Calculated properties

When fluorite-type SnO<sub>2</sub> is calculated with LDA, the unit cell volume is 129.2 Å³ and the number of formula units Z is 4.

We ran PBEsol on Hf2As (I4/mmm) and found that its unit cell volume is 113.8 Å³ and its number of formula units Z is 2.

We ran PBE on TiW2Cu (P4/nmm) and found that its unit cell volume (8 atoms) is 121.2 Å³ and its volume per atom is 15.15 Å³.

When Lu<sub>3</sub>S<sub>2</sub> (R-3m, rhombohedral) is calculated with HSE06, the unit cell volume (hexagonal axes) is 335.4 Å³ and the number of atoms in the cell is 15.

When ZnSnN2 (Pm) is calculated with LDA, the unit cell volume (Z = 4) is 209.9 Å³.

We ran r2SCAN on Pb3Cd3S2Se4 (P4mm) and found that its unit cell volume (Z = 1) is 307.5 Å³ and its volume per atom is 25.62 Å³.

We ran r²SCAN+U on Bi<sub>3</sub>CuO<sub>6</sub> (P2/m, monoclinic) and found that its unit cell volume (Z = 1) is 146.0 Å³ and its volume per atom is 14.60 Å³.

We ran MACE-MPA-0 (machine-learned potential) on Nb<sub>8</sub>Rh (I4/mmm, tetragonal) and found that its unit cell volume is 317.8 Å³ and its number of formula units Z is 2.

When K<sub>16</sub>PbSi<sub>7</sub>Se<sub>8</sub>S<sub>16</sub> (Cm, monoclinic) is calculated with r²SCAN+rVV10, the unit cell volume is 2726 Å³, the number of formula units Z is 2 and the volume per atom is 28.40 Å³.

We ran r2SCAN on V2Zn3HgGa2 (Fmmm) and found that its unit cell volume is 471.4 Å³ and its number of formula units Z is 4.

When Mg2Pd3Sn (P-3m1) is calculated with PET-OMat-S (machine-learned potential), the unit cell volume (6 atoms) is 101.3 Å³.

When Pb<sub>6</sub>SiGeO<sub>2</sub> (P4/mmm, tetragonal) is calculated with BEEF-vdW, the unit cell volume is 259.1 Å³, the number of formula units Z is 1 and the volume per atom is 25.91 Å³.